CsBaRhO₃ [C2/m] / r2SCAN shifted to the HSE06 gap / refractive index (589 nm, 3° from c) 2.02 / n(589 nm, E nearly ⊥ ac) 2.46 / refractive index at 589 nm nearly parallel to a* 2.49
K₂CeHo₂S₆ [C2/m] / r2SCAN+rVV10 shifted to the HSE06 gap / index of refraction at 589 nm for light polarized perpendicular to the ab-plane 2.14 / na(589 nm) 2.44 / refractive index n along [010] at λ = 589 nm 2.45
K3Na2GaBr6 [C2/m] / r2SCAN+rVV10 shifted to the HSE06 gap / refractive index at 589 nm in a direction 34° from the a axis 1.80 / refractive index n along [010] at λ = 589 nm 1.81 / refractive index (589 nm, 47° from c) 1.82
Co6O5F7 [P1] / r2SCAN+U shifted to the HSE06 gap / n(589 nm, E nearly ⊥ ac) 2.66 / refractive index (589 nm, 10° from c) 3.32 / refractive index at 589 nm in a direction 25° from the a axis 3.31